| Compound | Symmetry | Theory | Result |
|---|---|---|---|
| Fe₆NiP₄ | P6̄m2, #187 | r2SCAN meta-GGA | mean Bader basin volume (Fe) 9.8 Å³; mean Bader basin volume (Ni) 10.8 Å³; mean Bader basin volume (P) 13.9 Å³ |
| Ta₆W₅Cr | Immm, #71 | r2SCAN meta-GGA | mean Bader basin volume (Ta) 15.0 Å³; mean Bader basin volume (W) 19.2 Å³; mean Bader basin volume (Cr) 13.4 Å³ |
| KCeF₅ | Immm, #71 | r2SCAN meta-GGA | mean Bader basin volume (K) 21.1 Å³; mean Bader basin volume (Ce) 16.0 Å³; mean Bader basin volume (F) 18.6 Å³ |
| CsLiAmO₃ | Cmcm, #63 | r2SCAN meta-GGA | mean Bader basin volume (Cs) 33.7 Å³; mean Bader basin volume (Li) 2.9 Å³; mean Bader basin volume (Am) 16.7 Å³; mean Bader basin volume (O) 16.5 Å³ |